formula; space group; theory; remark; result; lab value
VDyCsBr₆; No. 149; HSE06 hybrid DFT; 4f moments left out; maximum absolute local magnetic moment on V (atomic-sphere integration) 2.60 μB; -
PuNiHgO₆; No. 15; HSE06 hybrid DFT; -; "maximum absolute local magnetic moment on Pu (atomic-sphere integration) 1.19 μB; maximum absolute local magnetic moment on Ni (atomic-sphere integration) 0.92 μB; maximum absolute local magnetic moment on O (atomic-sphere integration) 0.18 μB"; -
juangodoyite Na₂CuC₂O₆; -; HSE06 hybrid DFT; -; maximum absolute local magnetic moment on Cu (atomic-sphere integration) 0.74 μB; -
CrY₂LiO₆; No. 14; HSE06 hybrid DFT; -; maximum absolute local magnetic moment on Cr (atomic-sphere integration) 0.91 μB; -
Co₂Na₂B₁₂O₂₁; No. 15; HSE06 hybrid DFT; -; maximum absolute local magnetic moment on Co (atomic-sphere integration) 2.61 μB; -
MnCaO₂; No. 11; HSE06 hybrid DFT; -; maximum absolute local magnetic moment on Mn (atomic-sphere integration) 4.28 μB; -
NiMg₂Tl₃F₉; No. 164; HSE06 hybrid DFT; -; maximum absolute local magnetic moment on Ni (atomic-sphere integration) 1.78 μB; -
Y₂Br₅; No. 11; HSE06 hybrid DFT; -; maximum absolute local magnetic moment on Y (atomic-sphere integration) 0.18 μB; -
TlMnVF6; C2; HSE06 hybrid DFT; -; "maximum absolute local magnetic moment on Mn (atomic-sphere integration) 4.28 μB; maximum absolute local magnetic moment on V (atomic-sphere integration) 1.55 μB"; -
Cs3CaF7; Cm; HSE06 hybrid DFT; -; maximum absolute local magnetic moment on F (atomic-sphere integration) 0.49 μB; -
CsYCrCl6; C2; HSE06 hybrid DFT; -; maximum absolute local magnetic moment on Cr (atomic-sphere integration) 3.46 μB; -
GaCu₂NdSr₂O₇; No. 46; HSE06 hybrid DFT; 4f moments left out; maximum absolute local magnetic moment on Cu (atomic-sphere integration) 0.68 μB; -
BiFeO3; R-3; HSE06 hybrid DFT; -; "maximum absolute local magnetic moment on Fe (atomic-sphere integration) 4.05 μB; maximum absolute local magnetic moment on O (atomic-sphere integration) 0.17 μB"; BiFeO3 (perovskite, R3c): ordered moment = 3.7 μB (for Fe, neutron diffraction)
CuLuKS₃; No. 63; HSE06 hybrid DFT; -; "maximum absolute local magnetic moment on Cu (atomic-sphere integration) 0.46 μB; maximum absolute local magnetic moment on S (atomic-sphere integration) 0.13 μB"; -
MnAg₂KBr₆; No. 1; HSE06 hybrid DFT; -; "maximum absolute local magnetic moment on Mn (atomic-sphere integration) 4.54 μB; maximum absolute local magnetic moment on Ag (atomic-sphere integration) 0.27 μB; maximum absolute local magnetic moment on Br (atomic-sphere integration) 0.14 μB"; -
Mn₂HPO₃F₂; No. 62; HSE06 hybrid DFT; -; maximum absolute local magnetic moment on Mn (atomic-sphere integration) 4.27 μB; -